{"formula": "Cs1 Pu1 Sn1 Te3", "sg": "P21/m", "xc": "r2SCAN+rVV10", "Pu local moment [μ_B]": 4.96}
{"formula": "Ce1 Cu6 I1 O8", "sg": "Fm-3m", "xc": "DFT-r2SCAN", "O local moment [μ_B]": 0.03}
{"formula": "Br2 F1 I1 Mn2", "sg": "P3m1", "xc": "r2SCAN+U+rVV10", "I local moment [μ_B]": 0.08, "F local moment [μ_B]": -0.05}
{"formula": "BaLaNi10", "sg": "Pmmm", "xc": "DFT-r2SCAN", "Ba local moment [μ_B]": -0.06, "La local moment [μ_B]": -0.09}